{"formula": "Sn4Au3AgLa2", "sg": "P-4m2, No. 115", "xc": "r²SCAN", "La 5d orbital occupancy per atom": 2.1, "mean energy of the filled lanthanum 5d states measured from the Fermi level [eV]": -2.32, "La 4f orbital occupancy per atom": 0.2, "mean energy of the filled lanthanum 4f states measured from the Fermi level [eV]": -1.51, "Ag 4d orbital occupancy per atom": 9.8, "mean energy of the filled silver 4d states measured from the Fermi level [eV]": -5.22}
{"formula": "Sn2LiLu", "sg": "P4/nmm, No. 129", "xc": "WC", "calculated bandgap [eV]": 0.00}
{"formula": "Cs2PbCl3F", "sg": "Immm", "xc": "r²SCAN + spin-orbit coupling", "spin splitting of the valence band [meV]": 0.00, "valence-band spin-splitting constant [eV Å]": 0.00, "SOC-induced conduction-band spin splitting [meV]": 0.00, "spin-splitting coefficient αCB [eV Å]": 0.00}
{"formula": "Na2ZrSe3", "sg": "C2/m", "case": "start: r²SCAN", "xc": "GW (G0W0 from r²SCAN)", "calculated bandgap [eV]": 2.57}
{"formula": "Ga5NAs4", "sg": "Imm2", "case": "neutral Ga vacancy (next to 2 N), 30-atom cell", "xc": "r²SCAN", "remark": "doubtful: the result may have an error that comes from the set-up or the analysis", "average outward displacement of the defect's nearest neighbors [Å]": 0.478}
{"formula": "Rb2HPO3", "sg": "Pnma, No. 62", "xc": "HSE", "calculated bandgap [eV]": 6.73}
{"formula": "Al4PtNi15", "sg": "P4/mmm, No. 123", "xc": "r²SCAN + spin-orbit coupling", "Pt orbital moment for magnetization along the a axis [μB]": 0.143}
{"formula": "Ag3TlGa2Se6", "sg": "I-4", "xc": "PET-MAD-S 1.6 (machine-learned potential)", "G_VRH [GPa]": 15.66, "E_VRH [GPa]": 42.65, "C11 [GPa]": 65.97, "C12 [GPa]": 45.80, "C13 [GPa]": 44.71, "C33 [GPa]": 59.99}
{"formula": "Pt8Sc", "sg": "I4/mmm, No. 139", "xc": "rev-vdW-DF2", "electronic density of states near the Fermi level (within about 0.2 eV) [states/eV per atom]": 0.953}
{"formula": "Rb2PbTe2", "sg": "Ibam", "case": "neutral Pb vacancy, 30-atom cell, from the pure elements", "xc": "r²SCAN+rVV10", "remark": "doubtful: it includes the strain energy of another functional's geometry", "E_form [eV]": 1.17}
{"formula": "Lu2O3 (lutetium oxide)", "sg": "R-3c, No. 167", "xc": "r²SCAN", "centre wavenumber of the strongest Raman band [cm^-1]": 508, "Raman peak area percent (strongest line)": 34, "Raman efficiency (strongest line) [×10⁻⁹ per cm per sr]": 68, "total Raman scattering efficiency [×10⁻⁹ per cm per sr]": 200, "average electronic permittivity εel": 3.98, "expt.": "Lu2O3 (Ia-3): electronic permittivity = 4"}
{"formula": "In2Cu2RhNiZr2", "sg": "P-4m2, No. 115", "xc": "r²SCAN", "principal component of the electric field gradient at the zirconium site [×10²¹ V/m²]": -1.52, "zirconium electric field gradient (EFG) asymmetry parameter": 0.91, "magnitude of CQ(Zr) [MHz]": 6.48, "max. NQR freq. (Zr) [MHz]": 1.74, "principal component of the electric field gradient at the nickel site [×10²¹ V/m²]": -0.02, "principal component of the electric field gradient at the rhodium site [×10²¹ V/m²]": 0.47}
{"formula": "TbCrO4", "sg": "I41/a", "xc": "r²SCAN+U", "ab-plane hole mass [m_e]": 3.5, "hole eff. mass (c direction) [m_e]": 42}
{"formula": "AgHf2Sc2", "sg": "I4/mmm, No. 139", "xc": "r²SCAN", "mean Bader effective charge QB of Sc [e]": 1.26, "mean Bader effective charge QB of Hf [e]": -0.50, "mean Bader effective charge QB of Ag [e]": -1.43}
{"formula": "AuPtCaSr", "case": "(110)-oriented slab, approximately 8 Å thick, with Cu on the outermost Au sites", "xc": "GGA-PBEsol", "remark": "doubtful: the k-mesh, or the interpolation on it, may be too coarse", "electron work function [eV]": 2.85}
{"formula": "C15 V2Ta", "sg": "Fd-3m, No. 227", "case": "(311) surface", "xc": "r²SCAN", "electron work function [eV]": 4.05}